DFT results

1. barium zirconium molybdenum oxide (Ba12Zr9Mo2O36) (P-3m1, No. 164): r2SCAN unit-cell volume (59 atoms) 880.3 Å³
2. wurtzite boron nitride: PBE unit-cell volume (4 atoms) 23.94 Å³
3. BaCdGa3 intermetallic (F222, No. 22): PET-OMAD-S (machine-learned potential) unit-cell volume (20 atoms) 461.0 Å³
4. D022 titanium trialuminide: PBE0 unit-cell volume (8 atoms) 124.9 Å³
5. A15 Mo3Ge: SCAN unit-cell volume 119.0 Å³, number of formula units Z 2
6. Ta3NbO8F4 (Pmm2, No. 25): PBEsol unit-cell volume 243.0 Å³, number of formula units Z 1
7. hexagonal yttrium disilicide: r2SCAN+rVV10 unit-cell volume 56.85 Å³, number of atoms in the cell 3
8. VAg intermetallic (Pmma, No. 51): PBEsol unit-cell volume 59.10 Å³, number of formula units Z 2
9. yttrium niobium oxide (Y6NbO12) (R-3, No. 148): r2SCAN unit-cell volume (hexagonal axes) 771.2 Å³, number of formula units Z 3
10. indium gallium tin oxide (In2Ga2SnO8) (C2/m, No. 12): PBEsol unit-cell volume (Z = 2) 317.4 Å³
11. Mg3Zn3S2Te4 (P1, No. 1): PET-OMat-S+D3(BJ) (machine-learned potential) unit-cell volume 323.2 Å³, number of atoms in the cell 12, volume per atom 26.94 Å³
12. ZrTeHBr (R3m, No. 160): LDA unit-cell volume (hexagonal axes, Z = 3) 240.2 Å³